Computed values

orthorhombic MoO6TeZn (space group No. 18) by HSE06 with spin-orbit coupling -> excess of the least direct gap over the band gap with spin-orbit coupling in HSE06 0.17 eV, valley splitting of the valence edge in HSE06 0.000 meV